crystal, space group, functional, result
Pt3Sn4, "R-3m, no. 166", r²SCAN, Pt 5d projected DOS at the Fermi level (states/eV per Pt atom) 0.20; Sn 5s projected DOS at the Fermi level (states/eV per Sn atom) 0.078; Sn 5p projected DOS at the Fermi level (states/eV per Sn atom) 0.27
V5Ir2Pt4, Pbam, r²SCAN, V 3d projected DOS at the Fermi level (states/eV per V atom) 0.96; Ir 5d projected DOS at the Fermi level (states/eV per Ir atom) 0.27; Pt 5d projected DOS at the Fermi level (states/eV per Pt atom) 0.24
AsPtS, "P213, no. 198", r²SCAN, Pt 5d projected DOS at the Fermi level (states/eV per Pt atom) 0.68; As 4s projected DOS at the Fermi level (states/eV per As atom) 0.15; As 4p projected DOS at the Fermi level (states/eV per As atom) 0.22; S 3p projected DOS at the Fermi level (states/eV per S atom) 0.45
Ca3Ge2In3Pt, "P-62m, no. 189", r²SCAN, Ca 3d projected DOS at the Fermi level (states/eV per Ca atom) 0.18; Pt 5d projected DOS at the Fermi level (states/eV per Pt atom) 0.074; In 5s projected DOS at the Fermi level (states/eV per In atom) 0.046; In 5p projected DOS at the Fermi level (states/eV per In atom) 0.26; Ge 4s projected DOS at the Fermi level (states/eV per Ge atom) 0.006; Ge 4p projected DOS at the Fermi level (states/eV per Ge atom) 0.29
Ag2Ba6IrPt, "R3, no. 146", r²SCAN, Ba 5d projected DOS at the Fermi level (states/eV per Ba atom) 0.75; Ir 5d projected DOS at the Fermi level (states/eV per Ir atom) 0.18; Pt 5d projected DOS at the Fermi level (states/eV per Pt atom) 0.077; Ag 4d projected DOS at the Fermi level (states/eV per Ag atom) 0.019
NbPtCu, P-6m2, r²SCAN, Nb 4d projected DOS at the Fermi level (states/eV per Nb atom) 1.12; Pt 5d projected DOS at the Fermi level (states/eV per Pt atom) 0.34; Cu 3d projected DOS at the Fermi level (states/eV per Cu atom) 0.11
SrMg2, Fd-3m, r²SCAN, Sr 4d projected DOS at the Fermi level (states/eV per Sr atom) 1.26
Cr6S8U, "R-3, no. 148", r²SCAN, Cr 3d projected DOS at the Fermi level (states/eV per Cr atom) 0.33; U 6d projected DOS at the Fermi level (states/eV per U atom) 0.054; U 5f projected DOS at the Fermi level (states/eV per U atom) 0.40; S 3p projected DOS at the Fermi level (states/eV per S atom) 0.074